At the r²SCAN+rVV10 with HSE06 band edges level, V on Al's site in K3AlAs2 (P-1) (site 2i at 0.17 0.11 0.51) shows a PL FWHM (300 K, electron capture, initial charge +2) of 0.31 eV.

According to r²SCAN with HSE06 band edges, S on As's site in B6As (R-3m) has a full width at half maximum of the emission band at room temperature for hole capture at charge 0 of 0.35 eV.

At the r²SCAN with HSE06 band edges level, the F_O defect in O7Sr2V2 (C2/m) (Wyckoff position 4i (0.37, 0, 0.71)) (remark: further charges may be stable) shows a full width at half maximum of the emission band at room temperature for hole capture at charge 0 of 0.74 eV.

According to r²SCAN with HSE06 band edges, the La_Sr defect in O8RhSr4Ta (Cmmm) (Wyckoff position 4i (0, 0.35, 0)) has a full width at half maximum of the emission band at room temperature for hole capture at charge 0 of 0.70 eV.

According to r²SCAN+rVV10 with HSE06 band edges, F on Te's site in zinc-blende CdTe (F-43m) has a full width at half maximum of the emission band at room temperature for hole capture at charge -1 of 0.34 eV.

According to r²SCAN with HSE06 band edges, the Se_O defect in Mg2OSe (Pmmn) has a PL FWHM (300 K, electron capture, initial charge +1) of 0.52 eV.

According to r²SCAN+rVV10 with HSE06 band edges, the V_O defect in I2K2ORb2 (I4/mmm) (remark: further charges may be stable) has a PL FWHM (300 K, electron capture, initial charge +2) of 0.38 eV.

At the r²SCAN with HSE06 band edges level, the Sn_Nb defect in ferroelectric LiNbO3 (R3c) (remark: further charges may be stable) shows a PL FWHM (300 K, electron capture, initial charge 0) of 0.71 eV.

At the r²SCAN with HSE06 band edges level, the Ce_Ga defect in CuAu-ordered AsGa2P shows a PL FWHM (300 K, electron capture, initial charge +1) of 0.24 eV.

According to r²SCAN with HSE06 band edges, Y vacancy in YAG (Y3Al5O12) (Ia-3d) has a PL FWHM (300 K, electron capture, initial charge -2) of 0.74 eV.

At the r²SCAN with HSE06 band edges level, the Mg_W defect in cubic double perovskite Ba2MgO6W shows a PL FWHM (300 K, electron capture, initial charge -3) of 0.53 eV.

According to r²SCAN with HSE06 band edges, Ga vacancy in Y3Ga5O12 (Ia-3d) (site 24d at 0.38 0 0.25) has a PL FWHM (300 K, electron capture, initial charge -2) of 0.67 eV.